Task: estimate the HSE06 hybrid DFT result for a Ta vacancy in lithiowodginite (LiTa3O8) (Wyck. 8f, x/a = 0.24, y/b = 0.09, z/c = 0.75).
Answer: E_ZPL (electron capture, initial charge -1) 2.66 eV, lattice reorganization energy λ (e⁻ capture, initial q = -1) 1.99 eV, mean phonon energy ħω for electron capture at q = -1 85 meV and classical electron capture barrier for charge state -1 0.06 eV